First-principles data

Mg2CuAu5 in Pbam; DFT-r2SCAN; electrons per atom (filled shells, Cu 3d) 9.8; band centre from the Fermi level (filled shells, Cu 3d) -2.64 eV; electrons per atom (filled shells, Au 5d) 9.8; band centre from the Fermi level (filled shells, Au 5d) -4.94 eV
Fe3Ir2Ni5 in P3m1, on the lattice of Fe3Co2Ni5; DFT-PBEsol; mean distance to the nearest neighbour 2.418 Å; mean distance from the Ir site to its 12 nearest neighbours 2.502 Å
Yb2Co3O8 in C2; r²SCAN+U; magnetisation 0.25 T
KCuHfS3 in Cmcm, p-type conduction; r²SCAN + SOC (remark: The undoped crystal's own electrons and holes change the coefficient by 10 μV/K or more up to 10¹⁸ per cm³ at 900 K, and the second set's often at heavier doping and lower temperature too. Those values hang on the gap, and on giving electrons and holes the same relaxation time. r2SCAN usually makes a gap too narrow. HSE06 gives these bands a gap of 1.64 eV); Seebeck coefficient at 900 K (doping 1e+18 per cm³) 389 μV/K; Seebeck coefficient at 900 K (doping 1e+19 per cm³) 442 μV/K; Seebeck coefficient at 900 K (doping 1e+20 per cm³) 250 μV/K; Seebeck coefficient at 900 K (doping 1e+21 per cm³) 80 μV/K
KErP2S7 in P2_1/c; DFT-r2SCAN; bulk over shear modulus 1.86; longitudinal sound speed 3.63 km/s; transverse sound speed 2.03 km/s; mean sound speed 2.26 km/s; Debye temperature 233 K; minimum lattice thermal conductivity 0.51 W/(m K)
NHS2O4Cl2 in P2_1/c; DFT-HSE06; theoretical band gap 6.0 eV
Ni2RuZnN in P4/mmm; DFT-r2SCAN; log moment slope with log volume 4.58; hydrostatic bulk modulus 229 GPa
YbCo2Ge2 in I4/mmm; DFT-r2SCAN; site moments (Yb) 0.06 μB
CsTlF2 in C2/m; DFT-r2SCAN; electron effective mass 0.72 m_e
C10H12Ag2N2O6S8 in P21/c; r²SCAN+rVV10 shifted to the HSE06 gap; theoretical onset above band gap 0.03 eV; onset of direct absorption at 10 per μm 3.00 eV; direct absorption at 589 nm 0.00 per μm; efficiency of an ideal solar cell 0.5 μm thick by direct absorption 11.3 %
RbTiI3 in P1; r²SCAN+U+rVV10; mean Bader basin volume (Rb) 31.7 Å³; mean Bader basin volume (Ti) 13.5 Å³; mean Bader basin volume (I) 49.8 Å³
AlNb(PO4)2(SO4) in Cc; DFT-r2SCAN; electron effective mass 4.00 m_e
Sr8In2Ge in C2/m; DFT-r2SCAN; electrons per atom (filled shells, In 5s) 1.6; band centre from the Fermi level (filled shells, In 5s) -5.18 eV; electrons per atom (filled shells, In 5p) 3.8; band centre from the Fermi level (filled shells, In 5p) -1.01 eV; electrons per atom (filled shells, Ge 4s) 1.8; band centre from the Fermi level (filled shells, Ge 4s) -7.84 eV
Tl2PbCl6 in P-3m1; DFT-HSE06; lowest optical phonon at the zone centre (negative if imaginary) -29.68 cm⁻¹
Pb(HF2)2 in Fddd; DFT-r2SCAN; mean Bader charge (Pb) 1.68 e; mean Bader charge (H) 0.74 e; mean Bader charge (F) -0.79 e
La2GeNbN5 in Cmc2_1; r²SCAN shifted to the HSE06 gap; refractive index at long wavelengths 2.82; electronic permittivity 7.92; refractive index at 589 nm 3.08; birefringence at long wavelengths 0.256; birefringence at 589 nm 0.304; onset of direct absorption at 1 per μm 1.81 eV
Al2S3 in C2/m, (001) biaxial strain, ε = -2%; r²SCAN+D3(BJ); lowest optical phonon at the zone centre (negative if imaginary) 68.23 cm⁻¹
YbRhB4 in Pbam; DFT-r2SCAN; states at Fermi level with spin-orbit coupling 0.71 per eV per atom
Tl(0001) in contact with Mo2N(101); r²SCAN+rVV10; work of separation 1.63 J/m²; work of adhesion (at most twice the metal's surface energy) 0.94 J/m²; contact angle 0 degrees; spacing 2.09 Å
RbGeI3 in Pm-3m; r²SCAN+rVV10; band centre from the valence band top (filled shells, I 5p) -2.79 eV
LaFeN2 in P3_121, T/K = 300; DFT-r2SCAN; lattice thermal conductivity 8.0 W/(m K); isotopically pure lattice thermal conductivity 8.0 W/(m K); lattice thermal conductivity in 100 nm grains 3.9 W/(m K); lattice thermal diffusivity 3.5 mm²/s; isochoric heat capacity 2.27 MJ/(m³ K); heat capacity weighted anharmonic linewidth percent of frequency 1.3
C13H13ClN2O3 in P2_1; r²SCAN + SOC; valence spin splitting 0.00 meV; conduction spin splitting 0.00 meV
FrKHfO3 in Cmcm; DFT-r2SCAN; r2SCAN gap without the coupling 3.91 eV
L21 ScPd2In; DFT-r2SCAN (remark: without LO-TO splitting); highest zone-center phonon 211 cm-1
La3BiN in P-1; r²SCAN+rVV10; nearest neighbours (La–N) 2.50 Å; nearest neighbours (La–Bi) 3.26 Å
NbMo3Se6Te2 in P1, substitutional P impurity at the Se site (PSe) (site 1 of 6), 1 of 12 replaced; r²SCAN+D3(BJ)-ATM (remark: doubtful: the average over energy may be far from the value at the Fermi level itself, and can even change the other way); density of states within about 0.4 eV of the Fermi level 0.365 states/eV per atom
SrTi4O8 in C2/m; r²SCAN+U; electrons per atom (filled shells, Ti 3d) 2.0; band centre from the valence band top (filled shells, Ti 3d) -4.81 eV; electrons per atom (filled shells, O 2p) 5.0; band centre from the valence band top (filled shells, O 2p) -4.98 eV
melt-quenched amorphous Ge25Si8Te14Se53 (at.%); r²SCAN+rVV10 (remark: a learned potential made the glass; this method failed its lab check; its conductivities tend to be low); Allen-Feldman thermal conductivity (600 K) 0.144 W/(m K)
Pb3Bi2Te2Se4 in R-3m; HSE06 with spin-orbit coupling; band gap by HSE06 with spin-orbit coupling 0.35 eV; inversion energy by HSE06 (negative if inverted) -0.36 eV; topological band gap by HSE06 0.35 eV
Al2AsSb in R3m; DFT-PBEsol; electron effective mass 0.10 m_e
C22H13ClN2 in P-1; r²SCAN+rVV10; electrons per atom (filled shells, Cl 3p) 5.1; band centre from the valence band top (filled shells, Cl 3p) -3.47 eV
In2CrNpO8 in Cmmm; r²SCAN shifted to the HSE06 gap; theoretical onset above band gap 0.57 eV; onset of direct absorption at 10 per μm 3.58 eV; direct absorption at 589 nm 0.00 per μm; efficiency of an ideal solar cell 0.5 μm thick by direct absorption 4.2 %